When amorphous Zr65Nb35 oxide is calculated with r²SCAN with HSE06's shift (remark: a learned potential made the glass), the calculated optical gap E_opt from Tauc extrapolation is 4.44 eV and the refractive index at 633 nm is 2.168.
When BaYCuTeSe2 (Cmcm) is calculated with r²SCAN + spin-orbit coupling (remark: The undoped crystal's own electrons and holes change the coefficient by 10 μV/K or more up to 10¹⁸ per cm³ at 900 K, and the second set's often at heavier doping and lower temperature too. Those values hang on the gap, and on giving electrons and holes the same relaxation time. r2SCAN usually makes a gap too narrow. HSE06 gives these bands a gap of 1.32 eV), the thermoelectric power of the undoped crystal at 600 K with density-of-states scattering is -59 μV K⁻¹ and the thermoelectric power of the undoped crystal at 900 K with density-of-states scattering is -140 μV K⁻¹.
We ran GGA-PBEsol on Ga substituting for Ge (site 6 of 7) in Ge7S2Se2Te3 (Cm) (1 in 28) and found that its substitution energy E_sub is 0.0 eV.
When Ge1 Hf1 S1 (#139) is calculated with r²SCAN, the interband imaginary permittivity ε″ at 3 eV is 14 and the interband imaginary permittivity ε″ at 5 eV is 12.
We ran HSE on p-type conduction in NaCl-type DySb and found that its thermoelectric power (TEP) at 600 K with doping of 1e+18 per cubic centimetre is -9 μV K⁻¹, its thermoelectric power (TEP) at 600 K with doping of 1e+19 per cubic centimetre is -9 μV K⁻¹, its thermoelectric power (TEP) at 600 K with doping of 1e+20 per cubic centimetre is -7 μV K⁻¹ and its thermoelectric power (TEP) at 600 K with doping of 1e+21 per cubic centimetre is 8 μV K⁻¹.
When S1 Si2 Te3 (#8) is calculated with optB86b-vdW (remark: doubtful: it includes the strain energy of another functional's geometry), the formation energy per atom is -0.1 eV/atom.
We ran HSE on Vac_Hf in Ce1 Hf3 O8 (#2) (site multiplicity 2, Wyckoff letter i, coordinates 0.23, 0.71, 0.99) (remark: further charges may be stable) and found that its (4−/−) thermodynamic transition level above the valence band edge is 1.94 eV and its (4−/−) thermodynamic transition level below the conduction band edge is 1.99 eV.
We ran GGA-PBEsol on Al4 Co1 Fe2 Rh1 (#166) and found that its density ρ is 6.69 g/cc, its E_hull (compound itself excluded from the hull) is 20 meV per atom and its total density of states (TDOS) at EF is 0.74 per eV per atom.
When amorphous Sn76Zn24 oxide is calculated with r²SCAN+rVV10 (remark: a learned potential made the glass), the density ρ is 6.44 g/cc.
We ran GGA-PBEsol on Ga5 Hf1 Ir1 (#123) and found that its atomic volume is 17 A^3/atom.
We ran GGA-PBEsol on Cd2 S1 Te1 (#115) and found that its calculated Eg is 0.4 eV.
When Ag3Cu3P2S8 (P1) is calculated with r²SCAN+rVV10, the B0 is 76 GPa.
We ran r²SCAN+rVV10 with HSE06 band edges on P63/mmc Ti(0001) on P-6m2 GaSe(0001) (remark: this method failed a lab check: a barrier's change between two metals on one substrate) and found that its electron injection barrier is 1.71 eV and its hole injection barrier is 0.07 eV.
We ran r²SCAN+rVV10 with HSE06 band edges on Se vacancy in In2Se2S (I41md) (in the growth that favours it most) and found that its formation energy E_f of the defect with charge +2 for a Fermi level at the top of the valence band is -0.12 eV, its formation energy E_f of the defect with charge +1 for a Fermi level at the top of the valence band is 1.02 eV, its formation energy E_f of the defect with charge 0 for a Fermi level at the top of the valence band is 1.27 eV, its formation energy E_f of the defect with charge -1 for a Fermi level at the top of the valence band is 3.26 eV and its formation energy E_f of the defect with charge -2 for a Fermi level at the top of the valence band is 5.34 eV.
We ran r²SCAN on Al6 As7 Ga1 (#119) (remark: doubtful) and found that its CBM effective mass is 0.33 m_0.
When Ba3 Cu2 O5 S2 Sc2 (#139) is calculated with r²SCAN, the avg. on-site spring constant k of Ba is 105 N/m, the avg. on-site spring constant k of Cu is 29 N/m, the avg. on-site spring constant k of Sc is 275 N/m, the avg. on-site spring constant k of O is 146 N/m and the avg. on-site spring constant k of S is 86 N/m.